1. Ag3AuCu2Sn2 (Amm2): HSE06 cell volume 282.3 Å³, number of formula units Z 2
2. TaNb2P3 (P-6m2): PBE volume of the conventional unit cell 96.02 Å³, number of formula units Z 1, volume per atom 16.00 Å³
3. MgNiRhIn (F-43m): r2SCAN unit cell volume 240.6 Å³, number of atoms in the cell 16
4. PdAu3 (I4/mmm): OFR2 volume of the conventional unit cell (8 atoms) 131.8 Å³, volume per atom 16.47 Å³
5. AgCuGa2O4 (P-6m2): LDA unit cell volume (Z = 1) 89.17 Å³
6. Hf2PtS5Se (P3m1): r2SCAN+D3(BJ)-ATM unit-cell volume 195.8 Å³, number of formula units Z 1
7. Zr5TaRu8Al2 (P2/m): HSE06 unit cell volume 255.7 Å³, number of atoms in the cell 16, volume per atom 15.98 Å³
8. Bi3O4I (P4/mmm): MACE-MPA-0 (machine-learned potential) conventional cell volume (8 atoms) 160.1 Å³
9. PdCl2 (C2/c): r2SCAN+rVV10 unit cell volume (12 atoms) 275.5 Å³
10. C15H22N2 (P21): r2SCAN+rVV10 unit cell volume 656.0 Å³, number of formula units Z 2
11. KN3 (R-3m): LDA unit-cell volume (hexagonal axes) 217.3 Å³, number of atoms in the cell 12
12. Ag2ZnSiTe4 (I-4): PET-OMat-S (machine-learned potential) volume of the conventional unit cell (16 atoms) 491.6 Å³
13. CoSi (F-43m): r2SCAN conventional cell volume (Z = 4) 128.9 Å³
14. C15 YAl2: PBE unit cell volume (24 atoms) 487.3 Å³, volume per atom 20.31 Å³
15. TiCo2Al2 (I4mm): PBEsol volume of the unit cell (Z = 2) 124.6 Å³, volume per atom 12.46 Å³
16. ordered Sn0.3125Ge0.6875 (P3m1): GFN1-xTB (tight binding) unit cell volume (16 atoms) 428.4 Å³, volume per atom 26.77 Å³
17. WReS2Se2 (R3m): optB88-vdW unit cell volume (hexagonal axes, 18 atoms) 355.7 Å³
18. Zn2CdS2Se (Cmc21): r2SCAN unit cell volume (Z = 4) 535.8 Å³, volume per atom 22.33 Å³
19. CrSi (P213): MACE-MPA-0 (machine-learned potential) cell volume V 100.3 Å³, number of formula units Z 4
20. Fe2CoNi2 (I4mm): r2SCAN unit cell volume (Z = 2) 113.4 Å³
21. NiCuAuSe (Immm): r2SCAN+rVV10 conventional cell volume (32 atoms) 495.0 Å³
22. PdAu2Zn8 (Imm2): r2SCAN unit cell volume 334.2 Å³, number of formula units Z 2
23. AgPS3 (C2/m): r2SCAN+rVV10 conventional cell volume (Z = 4) 419.8 Å³
24. ScZr3Cd4 (I4/mmm): PBE cell volume V 699.8 Å³, number of atoms in the cell 32
25. NiFe3Sn2(PO4)6 (R3): r2SCAN+U unit cell volume (hexagonal axes, 108 atoms) 1313 Å³
26. YMgAl (Imma): AM05 unit-cell volume 268.5 Å³, number of atoms in the cell 12
27. perovskite ErVO3: r2SCAN+U volume of the conventional unit cell 219.8 Å³, number of formula units Z 4
28. Tl4CdHgSi2Te8 (P-42m): PET-OMat-S (machine-learned potential) cell volume V 534.9 Å³, number of atoms in the cell 16
29. SrLa2Ni4Ga2 (C2/m): r2SCAN volume of the unit cell 357.3 Å³, number of atoms in the cell 18, volume per atom 19.85 Å³
30. V8Pd (I4/mmm): PBEsol unit cell volume 235.6 Å³, number of atoms in the cell 18
31. Hf2TiNiSi4 (Pm): PBE unit-cell volume (8 atoms) 123.4 Å³
32. Ga2NP (R3m): PBEsol conventional cell volume (hexagonal axes, 24 atoms) 372.1 Å³